Computed values

- P63/mmc MoS2(0001) on Pnma SrCaGe(001): r2SCAN+rVV10 with HSE06 band edges valence offset (film less substrate) -0.99 eV, conduction offset (film less substrate) -0.40 eV
- AlGaAs2(112) [P-4m2] [zincblende (110)]/potassium peroxide (110) [Cmce] interface: r2SCAN+rVV10 with HSE06 band edges valence offset (film less substrate) 0.03 eV, conduction offset (film less substrate) -2.46 eV
- LaOS(110) [Cmce]/tin dioxide (101) [P42/mnm] interface: r2SCAN+rVV10 with HSE06 band edges valence offset (film less substrate) 2.96 eV, conduction offset (film less substrate) 2.62 eV